First-principles data

compound, space group, theory, result
InGaZnO4, Imma, PBE, conventional cell volume (28 atoms) 340.8 Å³
RbKMoCl4Br2, C2, HSE06, conventional cell volume 557.3 Å³; number of formula units Z 2